Simulation summary

- BaSrHf2O6 (Cmmm): PBE cell volume V 289.5 Å³, number of formula units Z 2
- monoclinic Li2ZrO3: PBEsol cell volume 239.9 Å³, number of atoms in the cell 24, volume per atom 9.997 Å³
- Hg2Cd2Se2TeS (P1): mBEEF unit cell volume 239.3 Å³, number of formula units Z 1
- MgAg2 (Immm): EAM (force field) (remark: doubtful: it relaxed to a cell whose proportions differ from the given one's by over 8%) unit cell volume 111.7 Å³, number of formula units Z 2, volume per atom 18.61 Å³